Q: What does r2SCAN meta-GGA give for KCrSnS4 in Pm, No. 6?
A: The maximum phonon frequency is 365 cm^-1, the phonon band centre is 209 cm^-1, the ΘD from the first moment of the phonon DOS is 401 K, the width of the largest phonon bandgap is 0 cm^-1, the zero-point vibrational energy (ZPVE) is 38.9 meV atom⁻¹ and the cv at 298 K is 0.469 J/(g K).

Q: What does r2SCAN meta-GGA give for TlCu2O2 in Imma, No. 74?
A: The maximum phonon frequency is 660 cm^-1, the highest zone-center longitudinal optical phonon frequency is 660 cm^-1, the phonon band centre is 255 cm^-1, the ΘD from the first moment of the phonon DOS is 489 K, the width of the largest phonon bandgap is 27 cm^-1 and the zero-point vibrational energy (ZPVE) is 47.4 meV atom⁻¹.

Task: estimate the r2SCAN+rVV10 result for AgAl3As2Te2 in P-4m2, No. 115.
Answer: maximum phonon frequency 381 cm^-1, phonon band centre 190 cm^-1, ΘD from the first moment of the phonon DOS 365 K, width of the largest phonon bandgap 93 cm^-1, zero-point vibrational energy (ZPVE) 35.4 meV atom⁻¹ and cv at 298 K 0.307 J/(g K)

Task: estimate the r2SCAN meta-GGA result for La2SeSF2 in P4mm.
Answer: maximum phonon frequency 389 cm^-1, highest zone-center longitudinal optical phonon frequency 387 cm^-1, phonon band centre 179 cm^-1, ΘD from the first moment of the phonon DOS 343 K, width of the largest phonon bandgap 0 cm^-1 and zero-point vibrational energy (ZPVE) 33.3 meV atom⁻¹